Formula	Symmetry	Functional	Result
C$_6$H$_4$S$_4$	P2$_1$/c, #14	r²SCAN+D3(BJ)	unit cell volume (Z = 4) 758.9 Å³
Pb$_3$S$_2$Se	P6$_3$/mmc, #194	PET-OMat-S (machine-learned potential)	unit cell volume (Z = 2) 411.7 Å³